DFT results

tetragonal InZn4Sc5 [P4/mmm, tetragonal] / r2SCAN meta-GGA / resistivity times mean free path along worst axis 37.9 ×10⁻¹⁶ Ω m²
Cu2BS3 [Cc] / r2SCAN meta-GGA / resistivity times mean free path along worst axis 37.5 ×10⁻¹⁶ Ω m²
tetragonal Ga2RhMgBa [P4/mmm, tetragonal] / r2SCAN meta-GGA / resistivity times mean free path along worst axis 29.9 ×10⁻¹⁶ Ω m² / spin polarisation of current 30 %
Sc4GaSbN [Cmcm] / r2SCAN meta-GGA / resistivity times mean free path along worst axis 42.9 ×10⁻¹⁶ Ω m² / spin polarisation of current 23 %
tetragonal ZnCdPt2 [P4/mmm, tetragonal] / r2SCAN meta-GGA / resistivity times mean free path along worst axis 12.8 ×10⁻¹⁶ Ω m²
Ca3Pd2Pt [Cmmm] / r2SCAN meta-GGA / resistivity times mean free path along worst axis 26.3 ×10⁻¹⁶ Ω m²
monoclinic AlZn3Ag2 [C2/m, monoclinic] / r2SCAN meta-GGA / resistivity times mean free path along worst axis 14.5 ×10⁻¹⁶ Ω m²
tetragonal Ru2V2Y [I4/mmm, tetragonal] / r2SCAN meta-GGA / resistivity times mean free path along worst axis 17.5 ×10⁻¹⁶ Ω m²
tetragonal Ru4TaTi3 [I4/mmm, tetragonal] / r2SCAN meta-GGA / resistivity times mean free path along worst axis 16.0 ×10⁻¹⁶ Ω m²
rhombohedral GaCo4Fe2Si [R-3m, rhombohedral] / r2SCAN meta-GGA / resistivity times mean free path along worst axis 17.7 ×10⁻¹⁶ Ω m² / spin polarisation of current 100 %
monoclinic Ir3Ge4 [C2/m, monoclinic] / r2SCAN meta-GGA / resistivity times mean free path along worst axis 28.9 ×10⁻¹⁶ Ω m²
Ca6MgCu2 [Immm] / r2SCAN meta-GGA / resistivity times mean free path along worst axis 28.2 ×10⁻¹⁶ Ω m²
tetragonal Ni2SrP4 [I4/mmm, tetragonal] / r2SCAN meta-GGA / resistivity times mean free path along worst axis 23.5 ×10⁻¹⁶ Ω m²
rhombohedral Cu2PtMgSc4 [R-3m, rhombohedral] / r2SCAN meta-GGA / resistivity times mean free path along worst axis 20.4 ×10⁻¹⁶ Ω m²
monoclinic Al3Cu2Sr2 [C2/m, monoclinic] / r2SCAN meta-GGA / resistivity times mean free path along worst axis 26.0 ×10⁻¹⁶ Ω m²
Ca2PtCu [Amm2] / r2SCAN meta-GGA / resistivity times mean free path along worst axis 33.6 ×10⁻¹⁶ Ω m²